Crystal  Space group  Case  Functional  E$_{g}$ used (HSE06+SOC) [eV]
Cu$_{2}$ZnSiTe$_{2}$S$_{2}$  C2  -  r2SCAN's bands fitted to HSE06's (with spin-orbit coupling)  1.71
BaBi2O6  P-31m  -  r2SCAN's bands fitted to HSE06's (with spin-orbit coupling)  2.87
ordered Mg$_{0.5}$Cd$_{0.5}$Sb$_{2}$  F222  temperature: 600, bands: hse06, carriers: electrons, doping: 19  r2SCAN's bands fitted to HSE06's (with spin-orbit coupling)  0.93